{"compound": "Ac4Bi3Po", "space_group": "Pm-3m", "method": "r²SCAN with the coupling to phonons", "γ (r2SCAN) [mJ/(mol K²)]": 6.34}
{"compound": "β-GaS", "system": "2D sheet, 1L", "method": "r²SCAN+D3(BJ)", "cleavage energy [J/m^2]": 0.27}
{"compound": "rock-salt FNa", "space_group": "Fm-3m", "method": "PBE+D3(BJ)", "static dielectric constant κ": 4.9, "measured": "static permittivity = 5.05"}
{"compound": "Ni2TlS2", "space_group": "I4/mmm", "method": "GGA-PBEsol", "density of states within about 0.2 eV of the Fermi energy [states/eV per atom]": 0.881, "Hill shear modulus [GPa]": 20.25, "Young's modulus (Voigt–Reuss–Hill average) [GPa]": 54.35, "elastic modulus C11 [GPa]": 96.93, "elastic modulus C12 [GPa]": 49.76, "elastic modulus C13 [GPa]": 42.91}